DFT results

compound  space group  case  functional  remark  result
beta-Cs2I4O11  -  hole self-trapping  DFT (r2SCAN)  -  stabilisation energy of the self-trapped state 0.73 eV; trap level above the valence band edge 2.21 eV; lattice deformation energy 1.48 eV
Y3CuSiS7  P6_3, No. 173  hole self-trapping  DFT (r2SCAN)  -  stabilisation energy of the self-trapped state 0.10 eV; trap level above the valence band edge 0.40 eV; lattice deformation energy 0.30 eV
4H-silicon carbide  -  hole self-trapping  DFT (r2SCAN)  no self-trapped carrier was found  stabilisation energy of the self-trapped state 0.00 eV
monoclinic WO3  P21/c  self-trapped electron  DFT (r2SCAN)  no self-trapped carrier was found  stabilisation energy of the self-trapped state 0.00 eV
Cd3O2S  Cc, No. 9  electron trapped by its own lattice distortion  DFT (r2SCAN)  no self-trapped carrier was found  stabilisation energy of the self-trapped state 0.00 eV
bismuth thiophosphate  Ibca, No. 73  hole self-trapping  r²SCAN+rVV10  -  stabilisation energy of the self-trapped state 0.22 eV; trap level above the valence band edge 1.02 eV; lattice deformation energy 0.80 eV
K2Ca6Si4O15  P2/c, No. 13  hole self-trapping  DFT (r2SCAN)  -  stabilisation energy of the self-trapped state 0.96 eV; trap level above the valence band edge 2.65 eV; lattice deformation energy 1.69 eV
MnAlSi  I4mm, No. 107  electron trapped by its own lattice distortion  DFT (r2SCAN)  no self-trapped carrier was found  stabilisation energy of the self-trapped state 0.00 eV
δ-gallium selenide  -  electron trapped by its own lattice distortion  r²SCAN+rVV10  no self-trapped carrier was found  stabilisation energy of the self-trapped state 0.00 eV
SrGeTeO6  P312, No. 149  electron trapped by its own lattice distortion  DFT (r2SCAN)  -  stabilisation energy of the self-trapped state 0.45 eV; trap level below the conduction band edge 1.97 eV; lattice deformation energy 1.52 eV; migration barrier 0.44 eV
Rb2CuTaSe4  Fddd, No. 70  hole self-trapping  r²SCAN+rVV10  -  stabilisation energy of the self-trapped state 0.04 eV; trap level above the valence band edge 0.32 eV; lattice deformation energy 0.28 eV
La3CuSnSe7  P63  self-trapped hole  r²SCAN+rVV10  -  stabilisation energy of the self-trapped state 0.01 eV; trap level above the valence band edge 0.23 eV; lattice deformation energy 0.22 eV
Li3TlTiS4  P-43m, No. 215  electron trapped by its own lattice distortion  r²SCAN+rVV10  -  stabilisation energy of the self-trapped state 0.10 eV; trap level below the conduction band edge 0.45 eV; lattice deformation energy 0.35 eV
BaAgSF  P4/nmm, No. 129  hole self-trapping  DFT (r2SCAN)  no self-trapped carrier was found  stabilisation energy of the self-trapped state 0.00 eV
LaBi3Te6  P2_1/m, No. 11  electron trapped by its own lattice distortion  r²SCAN+rVV10  no self-trapped carrier was found  stabilisation energy of the self-trapped state 0.00 eV
C11H10O3  P21  self-trapped hole  r²SCAN+rVV10  no self-trapped carrier was found  stabilisation energy of the self-trapped state 0.00 eV